Simulation summary

Task: estimate the HSE06 hybrid DFT result for the orthorhombic scandium molybdate(010) surface (terminated by 4 O, with Mo and 2 Mo beneath, from the bulk band edges).
Answer: E_vac − E_CBM 5.5 eV

Task: estimate the r²SCAN with HSE06 band edges result for antisite gallium on the zinc sublattice in orthorhombic zinc gallate (space group #74).
Answer: (0/+) charge transition level above the VBM 3.34 eV and (0/+) charge transition level below the CBM 0.03 eV

Task: estimate the r2SCAN meta-GGA result for tetragonal BaLa4Cu5O12 (space group #83).
Answer: K_0 131 GPa

Task: estimate the r²SCAN+rVV10 result for rhombohedral NaCeTeSe (space group #160).
Answer: m_e* in the ab plane 13 m₀